Task: estimate the SevenNet-l3i5 (machine-learned potential) result for LaTiPd2Zn (I-4m2).
Answer: volume of the unit cell (Z = 2) 202.1 Å³

Task: estimate the DFT-r2SCAN result for NbNiCuAl (F-43m, no. 216).
Answer: volume of the unit cell (Z = 4) 216.2 Å³

Task: estimate the r²SCAN+rVV10 result for ZrSnSe4 (C2/m, no. 12).
Answer: volume of the unit cell 314.7 Å³ and number of atoms in the cell 12

Task: estimate the rev-vdW-DF2 result for HfCu (P4/nmm, no. 129).
Answer: volume of the unit cell (Z = 2) 66.68 Å³